DFT results

According to r²SCAN+rVV10, Ca3SbP (Pnma) has a hull distance of 0.0 meV/atom, an E_coh per atom of 3.88 eV atom⁻¹, a D_calc of 2.99 g cm⁻³ and an E_form (SOC) of -1.287 eV atom⁻¹.
At the r²SCAN level, Zn3V4Y2N3 (C2/c) shows a ΔEf of -0.94 eV atom⁻¹.
According to r²SCAN, half-Heusler NiMgSb has a CIE L* of 52, a CIELAB a* (+ red, − green) of 36, a CIELAB b* of -20 and a CIELAB chroma of 42.
At the r²SCAN + spin-orbit coupling level, p-type transport in SnKSb (P6_3mc) (remark: The undoped crystal's own electrons and holes change the coefficient by 10 μV/K or more up to 10¹⁸ per cm³ at 600 K and up to 10¹⁹ at 900 K, and the second set's often at heavier doping and lower temperature too. Those values, of which some even have their sign reversed, hang on the gap, and on giving electrons and holes the same relaxation time. r2SCAN usually makes a gap too narrow. HSE06 gives these bands a gap of 0.64 eV) shows a highest power factor normalised by the relaxation time at 300 K with a Seebeck coefficient of magnitude no less than 100 microvolts per K of 3.0 ×10¹⁰ W/(m K² s).
According to r²SCAN, SnCu2AgF8 (C2/m) has a net magnetic moment μ of 0.08 μB/atom.
At the r²SCAN+rVV10 with HSE06 band edges level, the Ti(0001)/sinoite-type Si2N2O(010) interface shows an Ec − EF at the interface of 3.05 eV.
According to vdW-DF2, TiZnF6 (Fm-3m) (at 12 GPa) has a cell volume per atom of 14.0 Å^3/atom.
At the HSE06 level, the point defect Cu_Al in ordered CuAlTe0.5S1.5 (C2) shows a trap level Et − Ev (−1/−2) of 1.25 eV and a trap depth Ec − Et (−1/−2) of 1.13 eV.
According to rMS-RPBEl, Ni5Ir (Cmmm) has a density of states N(E) averaged over approximately EF ± 0.2 eV of 1.318 states/eV per atom, a spin polarisation in the vicinity of the Fermi level of -51.68 % and a max. atomic spin moment ms of 0.765 Bohr magnetons.
At the r²SCAN+rVV10 level, a (110) slab of AgAuTiMg (F-43m) (11.4 Å film) shows a density of states N(E) averaged over approximately EF ± 0.2 eV of 0.624 states/eV per atom.
At the HSE06 level, Cd3F4 (Cmmm) shows a computed VBM–CBM gap of 0.00 eV.
At the r²SCAN level, a (001) slab of SnPb2Cu (I4/mcm) shows a workfunction of 3.73 eV.
According to r²SCAN, Zn2AgBO4 (I-42m) has a phonon cut-off frequency ν_max of 972 cm⁻¹, a maximum longitudinal phonon frequency at the Gamma point of 972 cm⁻¹, an average phonon frequency ⟨ω⟩ of 403 cm⁻¹, a ΘD from the first moment of the phonon DOS of 773 K, a maximum phonon gap width Δω_max of 152 cm⁻¹ and a zero-point vibrational energy (ZPVE) of 74.9 meV/atom.
At the r²SCAN level, Sc2RuP (Amm2) shows a CIE L* of 80, a CIELAB a* (+ red, − green) of -1, a CIELAB b* of 5 and a CIELAB chroma of 5.
At the r²SCAN+rVV10 level, GeNbTe6 (C2/m) shows an exfoliation energy normalised by in-plane area of 22.37 meV/Å².
According to r²SCAN, BeRbPO4 (Pna2_1) has an EFG tensor eigenvalue Vzz for Rb of 4.29 ×10²¹ V/m², a rubidium electric field gradient (EFG) asymmetry parameter of 0.61, a magnitude of the Rb quadrupole coupling constant of 13.9 MHz, a highest-frequency Rb NQR line of 7.34 MHz, an EFG tensor eigenvalue Vzz for Be of 0.082 ×10²¹ V/m² and a beryllium electric field gradient (EFG) asymmetry parameter of 0.78.